With r²SCAN+rVV10, we obtain for C₁₂H₁₅NO₅ (P2₁, No. 4) a heat of formation of -0.32 eV atom⁻¹.
With r²SCAN+U+rVV10, we obtain for MnGa₂Cl₈ (Pc, No. 7) an electron effective mass m* parallel to the reciprocal axis a* of 0.71 m_e, an electron effective mass along c of 2.2 m_e and an electron m* (∥ b) of 3.0 m_e.
With r²SCAN+rVV10, we obtain for KSn2Se4 (Cm) a hole mass 18° off [101] of 1.6 m_e, a b-axis hole mass mh,b of 5.4 m_e and a hole mass 10° off [10−1] of 6.1 m_e.
With r²SCAN+U, we obtain for PbMnO(BO3) (Pnma) a ∂Eg/∂p of 27.0 meV/GPa, a calculated dE_g/d ln V of -1.33 eV, a calculated change in the smallest direct energy gap per unit volumetric strain of -2.84 eV, a log-log slope of magnetic moment versus volume of 0.08 and a modulus of hydrostatic compression of 49.5 GPa.
With r²SCAN+rVV10, we obtain for CoMnSe₄ (P2/m, No. 10) an average partial charge on cobalt by Bader partitioning of 0.57 e, an average partial charge on manganese by Bader partitioning of 1.10 e and an average partial charge on selenium by Bader partitioning of -0.42 e.
Calculations on the (11-20) surface of MgAu2AgAl2 (P-3m1) (9.0 Å film) with HSE06 hybrid DFT (remark: doubtful: it includes the strain energy of another functional's geometry) yield a surface energy γ of 0.94 J/m².
With r²SCAN+rVV10, we obtain for CsCuBr₂Cl (I4/mmm, No. 139) an electron eff. mass (ab plane) of 0.15 m_e.
Calculations on Yb2CdSe4 (Fd-3m) with r²SCAN+rVV10 yield a barycentre of the filled part of the Se 4p band referenced to the Fermi energy of -1.73 eV.
Calculations on BaRh₄B₄ (P4₂/n, No. 86) with r2SCAN meta-GGA yield a density of states at the Fermi level of 0.52 per eV per atom.
With r²SCAN+D4, we obtain for the (10-10) surface of CuAuO2 (P63/mmc) (7.7 Å film) (remark: doubtful: it includes the strain energy of another functional's geometry) a surface energy γ of 0.83 J/m².
Calculations on LiVOsSn (F-43m) with PET-MAD-S 1.6 (machine-learned potential) yield a heat of formation of -0.12 eV atom⁻¹.
With AMSET (on r²SCAN's bands), we obtain for CuGa₃P₂S₂ (P-4m2, No. 115) (light: 638, lifetime: 1, gap: G0W0, bands: semilocal) an electron mobility in the cell of 745.9 cm²/(V s) and a μp in the cell of 64.3 cm²/(V s).
With r²SCAN+SOC, we obtain for Fe₃Co₅ (Fmmm, No. 69) an anisotropy energy E_ani of 0.0094 meV per magnetic atom, a dimensionless magnetic hardness (κ) of 0.18, an upper limit of the energy product of 249 kJ/m³ and a μ₀M_spin of 2.33 T.
With r²SCAN+rVV10 shifted to the HSE06 gap, we obtain for In4Se3S (P63mc) a calculated absorption onset energy minus bandgap of 0.09 eV, a photon energy at which the direct absorption coefficient reaches 10 μm⁻¹ of 3.22 eV, an optical absorption coefficient for vertical transitions at a wavelength of 589 nm of 2.6 per μm and a theoretical maximum power conversion efficiency of a 0.5 μm thick solar cell from direct absorption of 28.1 %.
Calculations on CuAuF₅ (C2/c, No. 15) with r²SCAN+U+rVV10 yield a magnitude of the spin contribution to the copper magnetic moment in the presence of SOC of 0.79 μ_B.
With HSE06+SOC, we obtain for AgAuO₂ (P2₁/c, No. 14) a S (undoped, τ ∝ 1/DOS, 900 K) of -628 μV K⁻¹.
Calculations on Cm2Ge2O7 (P1) with r2SCAN meta-GGA yield a heat of formation of -2.68 eV atom⁻¹.
With r2SCAN meta-GGA, we obtain for TiNi2Pt8 (C2/m) a plasma frequency of 3.08 eV, an RMS Fermi velocity of 2.46 ×10⁵ m/s, a bulk resistivity × electron mean free path of 14.3 ×10⁻¹⁶ Ω m², a lowest free-carrier plasma energy of 2.96 eV, a ħω_p (max) of 3.29 eV and a resistivity–mean free path product along the best axis of 11.8 ×10⁻¹⁶ Ω m².
Calculations on TaVPd₄Ni₂ (C222, No. 21) with r2SCAN meta-GGA yield an electronic density of states near the Fermi level (within about 0.2 eV) of 0.503 states/eV per atom, a degree of spin polarisation around EF of 31.67 % and a maximum atom-resolved spin moment of 1.372 μ_B.
With r2SCAN meta-GGA, we obtain for YRh₂In (P4/mmm, No. 123) a λ at the reflectance dip of 400 nm and a reflectance R(λ_dip) of 37 %.
Calculations on Tl2ZnNp3O12 (C2/m) with r2SCAN meta-GGA yield a magnetic polarization J of 0.037 T and a spin polarization at EF of 100 %.
Calculations on C₄H₃BrN₂ (P2₁/c, No. 14) with r²SCAN+D3(BJ) (remark: without LO-TO splitting) yield an ω_max(Γ) of 3168 cm⁻¹.
Calculations on a titanium-for-gallium substitution in gallium(II) sulfide (GaS) (R-3m, No. 166) (with 12.5% titanium) with HLE17 yield a total magnetic moment per cell of 1 μ_B and a maximum atom-resolved spin moment of 0.989 μ_B.
Calculations on tetragonal tin dioxide (101) deposited on rhombohedral MgB₉N(0001) with r²SCAN+rVV10 yield a W_sep of 2.90 J/m², a minimum atom–atom distance between film and substrate of 1.41 Å and a potential step due to the interface dipole of 0.970 eV.
With r²SCAN+rVV10 shifted to the HSE06 gap, we obtain for In₂Ga₃As₃S₃ (Pmm2, No. 25) a long-wavelength refractive index of 2.79, an ε_inf of 7.76, a real part of the complex refractive index at 589 nm of 3.16, a double refraction at long wavelengths of 0.016, a birefringence at 589 nm of 0.078 and a photon energy at which the direct absorption coefficient reaches 1 μm⁻¹ of 1.91 eV.
With r2SCAN meta-GGA, we obtain for Na2ZnGeO4 (Pc) (remark: signs depend on the cell's orientation) an ionic Pockels tensor component r11^ion of 0.53 pm/V, an ionic Pockels tensor component r31^ion of -0.41 pm/V, an ionic Pockels tensor component r53^ion of -0.25 pm/V, an ionic Pockels tensor component r62^ion of -0.24 pm/V, an ionic Pockels tensor component r13^ion of 0.26 pm/V and an ionic Pockels tensor component r42^ion of -0.28 pm/V.
With AMSET without the carriers' screening of phonons (r²SCAN's bands fitted to HSE06's, with spin-orbit coupling), we obtain for CaPo (Fm-3m) a μe (AMSET, 900 K) of 16 cm²/(V s), a peak n-type thermoelectric power factor S²σ at 900 K from AMSET of 16.8 μW/(cm K²), a Seebeck coefficient calculated with AMSET at 900 K and an electron concentration of 10¹⁹ cm⁻³ of -429 μV K⁻¹, a peak n-type ZT at 900 K with an assumed lattice thermal conductivity of 0.83, an AMSET electron mobility along the second-best axis at 900 K of 16 cm²/(V s) and a 1/τ_POP (electrons, pure crystal, 900 K) of 281.9 per ps.
With r2SCAN meta-GGA, we obtain for ThVO4Br (C2/m) an effective mass of holes in the c direction of 0.37 m_e.
With r2SCAN meta-GGA, we obtain for Na_i at the β-Si₃N₄/Si(111) interface (1.95 × 10¹⁴ atoms per square centimeter) (remark: another sort of site lies lower; an idealized interface; this method failed its lab check) an interfacial segregation energy (Si bulk reference) of -2.02 eV and a dopant-induced potential step at the Si₃N₄/Si interface (positive when Si₃N₄ bands rise relative to Si) of -0.28 eV.
With DFT (PBEsol), we obtain for Cd2HgZnS4 (P-4m2) a hole effective mass mh* harmonically averaged over directions of 0.223 m_e, an arithmetic mean of the Voigt and Reuss shear moduli of 19.80 GPa, a Young's modulus (Voigt–Reuss–Hill average) of 53.91 GPa, an elastic modulus C11 of 96.79 GPa and an elastic modulus C12 of 38.87 GPa.
Calculations on cubic AuZn(110) deposited on hexagonal boron nitride (0001), fit 2 with r²SCAN+rVV10 (remark: this method failed a lab check: work of separation) yield a W_sep of 0.443 J/m².
With r2SCAN meta-GGA, we obtain for CsSc₂Zr₂N₅ (P2₁/m, No. 11) a heat of formation of -1.70 eV atom⁻¹.